DFT results

formula & space group & method & volume of the conventional unit cell (15 atoms) [Å³] \\
\hline
trigonal ordered HfS$_{0.6}$Se$_{1.2}$Te$_{0.2}$ & P3m1 & rev-vdW-DF2 & 367.0 \\